DFT results

Compound, Functional, Remark, Result
WSSe/TiNBr heterobilayer, r2SCAN+rVV10 with HSE06 band edges, "unreliable, as it has next to no gap", conduction band offset Ec(WSSe) − Ec(TiNBr) 1.69 eV
SnSe/WSi2N4 heterobilayer, r2SCAN+rVV10 with HSE06 band edges, -, conduction band offset Ec(SnSe) − Ec(WSi2N4) -0.134 eV
MoSeS/In2Se3-tet heterobilayer, r2SCAN+rVV10 with HSE06 band edges, -, conduction band offset Ec(MoSeS) − Ec(In2Se3-tet) -0.362 eV
WSeS/SnS2 heterobilayer, r2SCAN+rVV10 with HSE06 band edges, -, conduction band offset Ec(WSeS) − Ec(SnS2) 0.906 eV
Mo0.25W0.75Se2/MoSSe heterobilayer, r2SCAN+rVV10 with HSE06 band edges, -, conduction band offset Ec(Mo0.25W0.75Se2) − Ec(MoSSe) 0.0574 eV
MgCl2 on antimonene, r2SCAN+rVV10 with HSE06 band edges, -, conduction band offset Ec(MgCl2) − Ec(antimonene) 1.65 eV
AlOCl/HfSSe heterobilayer, r2SCAN+rVV10 with HSE06 band edges, -, conduction band offset Ec(AlOCl) − Ec(HfSSe) 3.42 eV
AlOCl/WSTe heterobilayer, r2SCAN+rVV10 with HSE06 band edges, -, conduction band offset Ec(AlOCl) − Ec(WSTe) 1.52 eV
WSe2/SnS heterobilayer, r2SCAN+rVV10 with HSE06 band edges, -, conduction band offset Ec(WSe2) − Ec(SnS) -0.529 eV
CH/In2Se3-tet heterobilayer, r2SCAN+rVV10 with HSE06 band edges, -, conduction band offset Ec(CH) − Ec(In2Se3-tet) 2.93 eV